Computed values

r²SCAN gives L21 Ru<sub>2</sub>HfSn a DOS(E<sub>F</sub>) (with SOC) of 0.03 per eV per atom.